Computed values

When Sr3Fe2Nb4O11 (space group P4/mmm, #123) (wavelength: 633, thickness: 10) is calculated with r²SCAN, the minimum principal-axis plasma energy ħω_p,min is 0.40 eV, the ratio of the two largest principal plasma energies (smaller/larger) is 1, the optical reflectance for 633 nm light is 24 %, the LSPR quality factor −ε′/ε″ (λ = 633 nm) is 0.00, the L* is 53 and the a* is 1.
We ran r²SCAN with the coupling to phonons on MoTc6C (space group P3m1, #156) and found that its Sommerfeld constant from r2SCAN with any spin-orbit coupling correction included is 30.91 mJ/(mol K²).
We ran r²SCAN on TaMo (space group P4/nmm, #129) and found that its ρλ product along the least favorable axis is 13.5 ×10⁻¹⁶ Ω m².
When Th2AsBr2 (space group P-3m1, #164) is calculated with r²SCAN+rVV10, the shortest Th–As distance is 2.89 Å and the shortest Th–Br distance is 3.09 Å.
We ran r²SCAN+rVV10 on Hf(0001) on LaScO3(001) (orthorhombic perovskite structure) and found that its interface spacing is 1.42 Å.
When a neutral selenium vacancy defect in HgCdSe2 (space group Pmn2_1, #31) (lattice site 2a (0 0.08 0.62), μ_Se at the Se-rich limit) is calculated with r²SCAN+rVV10, the formation energy of the unrelaxed defect is 1.99 eV and the change in total magnetic moment is 0.0 μB.
When Ni4Cu (space group C2/m, #12) is calculated with HSE06 (remark: doubtful: the cell isn't fully relaxed), the calculated band gap is 0.00 eV.
When Zr4Ta4Ag3Au (space group I4mm, #107) is calculated with r²SCAN, the cell volume per atom is 19.2 Å^3/atom.
When holes in BiNbO4 (space group C2/c) is calculated with HSE06 with spin–orbit coupling, the S at carrier concentration 1e+18 cm⁻³ and T = 300 K is 582 uV/K, the S at carrier concentration 1e+19 cm⁻³ and T = 300 K is 386 uV/K, the S at carrier concentration 1e+20 cm⁻³ and T = 300 K is 205 uV/K and the S at carrier concentration 1e+21 cm⁻³ and T = 300 K is 65 uV/K.
We ran PBEsol on CsCl-type ZnMn (cell parameters taken from TaMn) (remark: without LO-TO splitting) and found that its highest phonon wavenumber at q = 0 (without LO–TO splitting) is 210 cm-1.
When Cu8Ru (space group I4/mmm, #139) is calculated with MACE-MPA-0 (machine-learned potential), the c44 is 88.76 GPa, the VRH Poisson's ratio is 0.339, the polycrystalline P-wave velocity is 4.847 km s⁻¹, the transverse sound velocity vt of the polycrystalline aggregate is 2.394 km s⁻¹ and the θD from the mean sound velocity is 346.6 K.
We ran r²SCAN on a random alloy of CdSiAs0.5P1.5 (space group I-42d, #122) and found that its cell volume per atom is 21.9 Å^3/atom.
When LaFeCoSi2 (space group I-4m2, #119) is calculated with r²SCAN, the net spin moment is 0.00 μ_B/atom.
We ran r²SCAN+U and HSE06 on LaCuFeO4(O2) (space group P1, #1) and found that its highest polar longitudinal optical phonon frequency is 1192 cm-1.
We ran r²SCAN on RhAuGa4 (space group Imma, #74) and found that its reflectivity at 450 nm is 49 %, its reflectivity at 550 nm is 56 %, its reflectivity at 633 nm is 71 % and its reflectivity at 650 nm is 73 %.
We ran r²SCAN with spin–orbit coupling on Co3MnO8 (space group R-3m, #166) and found that its local orbital moment on Co with [0.37 0.74 1] as the spin quantisation axis is 0.013 μB, its local orbital moment on Mn with [0.37 0.74 1] as the spin quantisation axis is -0.016 μB, its m_orb(Co) for M ∥ a is 0.059 μB and its m_orb(Mn) for M ∥ a is -0.014 μB.
When PbLaZnNbO6 (space group R3) is calculated with TASK, the calculated minimum direct band gap is 4.194 eV.
We ran r²SCAN+D4 on KLaO2 (space group P6_3/mmc, #194) and found that its lowest ω_opt(Γ) (< 0 if imaginary) is 37.33 cm-1, its ⟨ε∞⟩ is 3.473, its directionally averaged long-wavelength refractive index is 1.863 and its optical anisotropy Δn (ne − no) is -0.194.
When holes in C11H8Cl2N2OZn (space group C2/c, #15) is calculated with r²SCAN with spin–orbit coupling, the maximum power factor per unit relaxation time (PF/τ) at 300 K is 4.4 ×10¹⁰ W/(m K² s), the maximum power factor per unit relaxation time (PF/τ) at 600 K is 4.0 ×10¹⁰ W/(m K² s) and the maximum power factor per unit relaxation time (PF/τ) at 900 K is 3.3 ×10¹⁰ W/(m K² s).
We ran r²SCAN shifted to the HSE06 gap on CsPdAlF6 (space group Pnma, #62) and found that its photon energy hν at the 1 per micron onset of direct absorption is 4.21 eV, its calculated optical absorption onset relative to Eg is 0.39 eV, its photon energy hν at the 10 per micron onset of direct absorption is 4.24 eV, its direct contribution to the absorption coefficient at 589 nm is 0.00 per μm and its limiting efficiency of a 0.5-micrometre-thick solar cell based on the direct absorption spectrum is 0.1 %.
We ran r²SCAN on La2Ta2O7Br2 (space group P42/m) and found that its net spin moment is 0.00 μ_B/atom.
We ran r²SCAN on PbAlTeO6 (space group P-31c) and found that its ε′(633 nm) is 4.1 and its ε″(633 nm) is 1.2.
We ran r²SCAN on TiPt12Sn3 (space group P4/mmm, #123) and found that its main component Vzz of the EFG tensor at Ti is 0.10 ×10²¹ V/m², its Ti quadrupolar asymmetry parameter ηQ is 0.00, its Ti NQCC (absolute value) is 0.597 MHz and its highest NQR transition frequency for Ti is 0.128 MHz.
When Cs2RbIF6 (space group P-1, #2) is calculated with r²SCAN, the hole effective mass at 12 degrees from the crystallographic a direction is 3.8 m0 and the mh* (15° from b) is 8.0 m0.